Calculated properties

| formula | symmetry | method | result |
|---|---|---|---|
| Sc2WNi9 | P4/mmm, #123 | r²SCAN | elastic constant C11 283 GPa; elastic constant C12 141 GPa; elastic constant C13 144 GPa; elastic constant C33 275 GPa; elastic constant C44 115 GPa; elastic constant C66 107 GPa |
| TiNbSb | Pnma, #62 | r²SCAN | density of states at the Fermi energy including spin-orbit interaction 0.54 per eV per atom |